Computed values

Calculations on Ba5Bi3 (space group P63/mcm) with r2SCAN+rVV10 yield a volume per atom of 44.2 Å^3/atom. With r2SCAN+rVV10 shifted to the HSE06 gap, we obtain for monoclinic C8H12N6O6 (space group P21/c, #14) a calculated optical absorption onset relative to Eg of 0.00 eV, an optical absorption edge at 10 μm⁻¹ (direct transitions only) of 1.52 eV, an absorption coefficient at 589 nm from direct transitions of 36 per μm and a maximum theoretical PV efficiency for a 0.5-micrometer-thick absorber (direct absorption only) of 31.3 %. Calculations on Al5PAs4 (space group R-3m) (+3.6% uniaxial strain along [0001]) with r²SCAN yield an avg. transverse strain εT of -0.831 %. With HSE, we obtain for Sc2GaAl2N5 (space group R3m) (on the lattice of Sc2InAl2N5) a calculated bandgap energy of 1.87 eV. With r²SCAN, we obtain for tetragonal Y2Ni3CuAl4 (space group P-4m2, #115) a C11 of 154 GPa, a C12 of 75.2 GPa, a C13 of 103 GPa, a C33 of 131 GPa, a C44 of 29.3 GPa and a C66 of 31.5 GPa. Calculations on monoclinic PbGa2ZrCl8 (space group P2/m, #10) with r2SCAN+rVV10 yield an average QTAIM atomic volume of Pb of 24.9 Å^3, an average QTAIM atomic volume of Ga of 24.3 Å^3, an average QTAIM atomic volume of Zr of 11.8 Å^3 and an average QTAIM atomic volume of Cl of 32.5 Å^3. With r2SCAN+rVV10, we obtain for Cs2AgAuCl6 (space group Fm-3m) a position of the highest-frequency peak in the chlorine NQR spectrum of 22.7 MHz. With r²SCAN, we obtain for tetragonal MgZn2BeO4 (space group I-42m, #121) an rms vibrational amplitude of magnesium in the c direction at 298 K of 0.082 Å, a Mg RMS displacement ⊥ c at 298 K of 0.075 Å, an rms vibrational amplitude of zinc in the c direction at 298 K of 0.078 Å, a Zn RMS displacement ⊥ c at 298 K of 0.078 Å, an rms vibrational amplitude of beryllium in the c direction at 298 K of 0.079 Å and a Be RMS displacement ⊥ c at 298 K of 0.076 Å. With r²SCAN, we obtain for orthorhombic CrNi5Pt6 (space group Immm, #71) a net magnetization of 0.21 T and a spin polarisation at the Fermi level of -68 %. Calculations on the (0001) surface of CoTiO3 (space group R-3) with r²SCAN yield an E_ads of CO (this calculation's functional) of -1.18 eV, an E_ads of H2O (this calculation's functional) of -0.92 eV and a relative adsorption energy ΔΔE_ads(CO − H2O) from the density functional employed in this trial of -0.27 eV. With r2SCAN+rVV10, we obtain for rhombohedral magnesium titanate (01-12) with a trigonal silica (10-10) overlayer a shortest distance across the interface of 1.62 Å. Calculations on RbSnBrCl2 (space group P21/m) with r2SCAN+rVV10 yield a hole effective mass along a of 0.35 mₑ and a mh* along b of 7.9 mₑ. Calculations on triclinic Mn(PO4)F (space group P-1, #2) with r2SCAN+U yield an average QTAIM atomic volume of Mn of 6.5 Å^3, an average QTAIM atomic volume of P of 2.7 Å^3, an average QTAIM atomic volume of O of 14.2 Å^3 and an average QTAIM atomic volume of F of 12.1 Å^3. With r²SCAN, we obtain for the 119Sn nuclear gamma resonance (NGR) spectrum of monoclinic Ca8PdSn2 (space group C2/m, #12) an isomer shift at Sn nuclei (CaSnO3 or SnO2 standard) of 1.83 mm/s, a QS(Sn) of -0.49 mm/s, an electric field gradient (EFG) Vzz at tin nuclei of 5.21 ×10²¹ V/m² and an asymmetry parameter of the electric field gradient at Sn of 0.89. With HSE, we obtain for Sr6Co3FeO12 (space group C2) (remark: In HSE06's run a moment on Co fell from 1.80 to 0.01 μB. In many like cases that we examined, a state that kept its moment lay lower in HSE06, so this gap may be a higher state's, and far off) a calculated bandgap energy of 2.69 eV. With r2SCAN+rVV10, we obtain for monoclinic C3H4EuN4O3 (space group P21/c, #14) a magnetization M of 0.47 Bohr magnetons per atom. With r2SCAN with spin–orbit coupling, we obtain for YAsOSe2 (space group P4/nmm) (remark: The undoped crystal's own electrons and holes change the coefficient by 10 μV/K or more up to 10¹⁸ per cm³ at 300 K, up to 10¹⁹ at 600 K and up to 10²⁰ at 900 K, and the second set's often at heavier doping and lower temperature too. Those values, of which some even have their sign reversed, hang on the gap, and on giving electrons and holes the same relaxation time. r2SCAN usually makes a gap too narrow) a relaxation-time-normalized electrical conductivity of the undoped crystal parallel to the a axis at 600 K of 11 ×10¹⁸ per Ω m s and a relaxation-time-normalized electrical conductivity of the undoped crystal parallel to the a axis at 900 K of 26 ×10¹⁸ per Ω m s. With r²SCAN, we obtain for rhombohedral Ca2Pd3Bi (space group R-3m, #166) an intraband plasma frequency of 4.72 eV, a root-mean-square Fermi velocity of 7.03 ×10⁵ m/s, a ρ·λ of 16.6 ×10⁻¹⁶ Ω m², a minimum plasma energy ħω_p of 3.86 eV, a maximum Drude plasma frequency of 6.09 eV and a product of bulk resistivity and mean free path (ρ0λ) along the optimal axis of 11.0 ×10⁻¹⁶ Ω m². With r2SCAN+rVV10, we obtain for orthorhombic C16H18O2 (space group Fdd2, #43) an average QTAIM atomic volume of C of 9.9 Å^3, an average QTAIM atomic volume of H of 6.6 Å^3 and an average QTAIM atomic volume of O of 14.5 Å^3. Calculations on O on the P site neighboring O on the P site in gallium phosphide (GaP) with HSE (remark: the host may rearrange around O_P–O_P(0)) yield a total magnetic moment in charge state 0 of 0 μB. With r2SCAN+rVV10, we obtain for monoclinic C14H10Br2HgN4S2 (space group C2/c, #15) an electric field gradient (EFG) Vzz at sulfur nuclei of -22.6 ×10²¹ V/m², an asymmetry parameter of the electric field gradient at S of 0.79, a magnitude of the S quadrupole coupling constant of 37.9 MHz, a position of the highest-frequency peak in the sulfur NQR spectrum of 20.9 MHz, an electric field gradient (EFG) Vzz at bromine nuclei of 40.6 ×10²¹ V/m² and an asymmetry parameter of the electric field gradient at Br of 0.08. Calculations on hexagonal Hf6PdTe2 (space group P-62m, #189) with r²SCAN yield an unscreened plasma energy of the conduction electrons of 3.05 eV, a smallest principal value of unscreened ħω_p of 1.23 eV, a lowest-energy plasmon of 18.08 eV, a Q_LSP (−ε′/ε″) at 633 nm of 0.08, a solar absorptivity of the opaque material of 43 % and a fraction of daylight transmitted by a 10-nm-thick film of 24 %. Calculations on Ba12CaAg5 (space group Immm) with r²SCAN yield a nearest-neighbour Ag–Ag distance of 2.90 Å, a NN Ba–Ag separation of 3.39 Å and a NN Ba–Ca separation of 4.20 Å. Calculations on a Zr-on-Ti antisite in tetragonal ordered Zr0.75Ti0.25O2 (space group I-42m, #121) with r2SCAN with HSE06 band edges yield a (+2/0) thermodynamic transition level above the valence band edge of 0.83 eV and a (+2/0) thermodynamic transition level below the conduction band edge of 4.30 eV. Calculations on La4BiSe2S (space group Imma) with r2SCAN+rVV10 yield a real part of the dielectric function at 633 nm of 3.5 and an ε″(633 nm) of 3.3. Calculations on TaPt (space group P4/mmm) with r²SCAN yield an electronic DOS at the Fermi energy of 0.50 per eV per atom. Calculations on hexagonal Mg2CaBN3 (space group P63/mmc, #194) (-0.5% (0001) biaxial strain) with MACE-MPA-0 (machine-learned potential) yield a wavenumber of the lowest-lying optical phonon at the Brillouin zone centre (negative if imaginary) of 62.57 cm⁻¹. Calculations on GaAl2As3 (space group P3m1) (-1% biaxial strain in the (10-10) plane) with WC yield a calculated minimum direct band gap of 1.088 eV. With r2SCAN+rVV10, we obtain for GdHBrCl (space group P-6m2) an E_hull of 1 meV per atom, a cohesive energy per atom of 4.26 eV per atom and a theoretical density of 5.34 g/cc. With phonons at Γ and the response to a field (r2SCAN), we obtain for orthorhombic ordered Mg0.75Hg0.25O (space group Pmn21, #31) a DC dielectric constant specified in the AMSET settings of 8.4 and an effective polar-mode energy Epo of 59 meV. With linear response in r2SCAN, we obtain for Pd3B (space group Pnma) an electron-phonon coupling constant λ (r2SCAN) of 0.28. With r2SCAN+rVV10 with HSE06 band edges, we obtain for P63mc BeO(10-10) on P-421m BaTe3(100) a valence band discontinuity ΔEv (positive if higher in the film) of -2.83 eV and a conduction band discontinuity ΔEc (positive if higher in the film) of 5.38 eV.